[SevenNet-0 (machine-learned potential)] KO3Cl phase II: conventional cell volume (hexagonal axes) = 268.4 Å³, number of atoms in the cell = 15
[r2SCAN meta-GGA] HfGeN2O (I4mm): cell volume (Z = 2) = 151.5 Å³
[r2SCAN meta-GGA] Mn3CrTe4 (P-3m1): unit cell volume (Z = 1) = 192.2 Å³
[GGA-PBEsol] antiperovskite Co3ZnC: unit cell volume (5 atoms) = 50.00 Å³
[r2SCAN meta-GGA] Sb2O5 (C2/c): unit cell volume = 322.8 Å³, number of atoms in the cell = 28
[r2SCAN meta-GGA] InAsO4 (Cmmm): volume of the unit cell = 131.9 Å³, number of atoms in the cell = 12, volume per atom = 11.00 Å³
[optB86b-vdW] Mn3SnGe2 (P6/mmm): conventional cell volume (6 atoms) = 94.23 Å³
[MACE-MPA-0 (machine-learned potential)] MnFe3Al4 (P4/mmm): unit cell volume = 96.32 Å³, number of formula units Z = 1